Computed values

compound & space group & method & remark & result \\
\hline
CuP2Pa & I4/mmm & DFT-r2SCAN & - & shortest Cu–P distance 2.41 Å; first-neighbor distance r(P–P) 2.73 Å; shortest Pa–P distance 2.76 Å \\
BrCl3N4Th4 & I4mm & LAK & doubtful: it includes the strain energy of another functional's geometry & ΔEf -2.49 eV/atom \\
Y6Bi5Sb & C2/m & r2SCAN+rVV10 & - & Re(ε) at 633 nm 9.5; ε″(633 nm) 13 \\
NbCu3 & Pmmn & DFT-r2SCAN & - & elastic stiffness constant C44 82.7 GPa; elastic stiffness constant C55 33.3 GPa; elastic stiffness constant C66 85.4 GPa \\